formula	symmetry	theory	remark	total magnetic moment [μB/formula unit]
CdCl2-type nickel chloride	-	r2SCAN+U+rVV10	-	0.00
Au2BiP2	Cmcm	r²SCAN	-	0.00
MnFePtNi5	Immm	PW91	another spin order may be lower	9.71
Fe2CoAl4	I4/mmm	r²SCAN	-	2.15
RbCu₂F₅	C2/c	r2SCAN+rVV10	-	0.00
HfZrO₂Se₂	R3m	r²SCAN	-	0.00
Ba₂Mn₂As₂O	C2/m	r²SCAN	-	0.00
MgNiCl4	Imma	r2SCAN+U	-	0.00